## Ca2 Ge3 Pd1 (space group P6/mmm, hexagonal), neutral Ca-site vacancy, 1a position, fractional coordinates 0, 0, 0, calcium-rich environment
r2SCAN results
defect formation enthalpy ΔH_f: 3.56 eV

## PtPd4Cu4 (space group I4/mmm), neutral Cu vacancy, 27-atom cell, from the pure elements
PBEsol results
defect formation enthalpy ΔH_f: 1.61 eV

## Cd4TeSe3 (space group P-43m), neutral Te vacancy, Te-rich
r2SCAN+rVV10 results
defect formation enthalpy ΔH_f: 2.65 eV

## Ag6 In1 Sb1 (space group P4/mmm, tetragonal), neutral Sb-site vacancy, 32-atom cell, chemical potentials of the pure elements
LDA results
remark: doubtful: it includes the strain energy of another functional's geometry
defect formation enthalpy ΔH_f: 1.67 eV

## ScTl2BiSe4 (space group P2/m), neutral Bi-on-Tl antisite (site 1 of 2), 32-atom cell, from the pure elements
PBEsol results
defect formation enthalpy ΔH_f: 1.77 eV

## Sc2GaSiSe4 (space group P-3m1), neutral Se vacancy, Se-rich
HSE06 results
defect formation enthalpy ΔH_f: 3.40 eV

## Ag2 Ba1 F8 (space group I422, tetragonal), neutral Ag-site vacancy, 33-atom cell, chemical potentials of the pure elements
PBEsol results
defect formation enthalpy ΔH_f: 6.55 eV

## Ir1 Rh4 Sb3 Sr2 (space group P-4m2, tetragonal), neutral Ir-on-Sb antisite (4-fold site), 30-atom cell, chemical potentials of the pure elements
r2SCAN results
defect formation enthalpy ΔH_f: 2.30 eV

## C2 Fe1 Ho1 (space group Amm2, orthorhombic), neutral Fe-site vacancy, Fe-rich conditions
r2SCAN results
defect formation enthalpy ΔH_f: 1.14 eV

## SnGe4SiN8 (space group F-43m), neutral Si-on-Ge antisite, 28-atom cell, from the pure elements
SevenNet-0+D3(BJ) (machine-learned potential) results
defect formation enthalpy ΔH_f: -2.03 eV

## Bi1 Sc1 Se3 (space group P21/m, monoclinic), neutral Bi-site vacancy, Bi-rich conditions
r2SCAN results
defect formation enthalpy ΔH_f: 2.73 eV

## Al2 Co1 Ni3 (space group P4mm, tetragonal), neutral Ni-site vacancy (site 2 of 3), 24-atom cell, chemical potentials of the pure elements
MACE-MPA-0 (machine-learned potential) results
defect formation enthalpy ΔH_f: 1.21 eV